We ran HSE06 on Ru2Al3Ga (space group C2, no. 5) and found that its unit cell volume (12 atoms) is 164.1 Å³.
We ran r²SCAN+rVV10 on PbZrO3 (space group I4/m, no. 87) and found that its unit cell volume is 672.7 Å³ and its number of formula units Z is 8.